Sr3Y2Sb4 [P-3m1, No. 164]
functional: DFT-r2SCAN
magnetic moment per formula unit: 0.5 μB